Computed values

compound; space group; case; theory; formation energy with Fermi level in mid gap [eV]
monoclinic Cu₂Al₂TeS₃; C2; V_Te, under the most favorable growth conditions for the defect; r2SCAN with HSE06 band edges; 2.47